Calculated properties

Hg2ZnTe3 [I-4m2] by PET-MAD-S 1.6 (machine-learned potential) -> cell volume (12 atoms) 396.3 Å³
NbO2 [I41/amd, tetragonal] by HSE -> unit-cell volume (12 atoms) 139.7 Å³, volume per atom 11.64 Å³
Zn6Sb3As [R-3m, rhombohedral] by GGA-PBEsol -> unit cell volume (hexagonal axes) 693.2 Å³, number of formula units Z 3, volume per atom 23.11 Å³
IrCo4 [I4/m, tetragonal] by PET-OMat-S (machine-learned potential) -> volume of the conventional unit cell 116.8 Å³, number of atoms in the cell 10
FrLu2BiSe6 [Cm, monoclinic] by HSE06+D3 -> volume of the conventional unit cell 577.6 Å³, number of atoms in the cell 20
Ba2CoNaN [P4/mmm, tetragonal] by GGA-PBEsol -> unit-cell volume 120.8 Å³, number of formula units Z 1
Ge2SbGaSe5 [P3m1] by DFT-LDA -> unit-cell volume (Z = 1) 198.8 Å³
Ga2ScBN4 [P3m1, trigonal] by rev-vdW-DF2 -> unit-cell volume (8 atoms) 80.31 Å³
ThCo3 [Cmcm, orthorhombic] by r²SCAN -> conventional cell volume (16 atoms) 266.6 Å³
Mg2GeSe4 [Fd-3m] by PET-OMat-S (machine-learned potential) -> unit cell volume (56 atoms) 1334 Å³
ZrIr3B4 [P63/m, hexagonal] by r²SCAN+rVV10 -> conventional cell volume (16 atoms) 174.6 Å³
MgCN2 [I-42d, tetragonal] by r²SCAN+rVV10 -> unit-cell volume 121.3 Å³, number of atoms in the cell 16, volume per atom 7.580 Å³
Pb2SnGeF8 [P4mm] by r²SCAN+rVV10 -> unit cell volume (12 atoms) 180.6 Å³
AlB3As4 [R3m] by r²SCAN -> unit cell volume (hexagonal axes, Z = 3) 380.1 Å³
Ti4Al3 [P6/mmm, hexagonal] by MACE-MPA-0 (machine-learned potential) -> cell volume V 114.9 Å³, number of atoms in the cell 7
2H ε-GaSe by CHGNet 0.3.0+D3(BJ) (machine-learned potential) -> conventional cell volume (Z = 4) 190.3 Å³, volume per atom 23.79 Å³